{"compound": "IrSr2H5", "space_group": "I4mm", "method": "vdW-DF-C09", "cell volume (16 atoms) [Å³]": 214.5}
{"compound": "Al2ZnAu4Ag", "space_group": "R-3m", "method": "r²SCAN", "volume of the conventional unit cell (hexagonal axes) [Å³]": 390.2, "number of atoms in the cell": 24}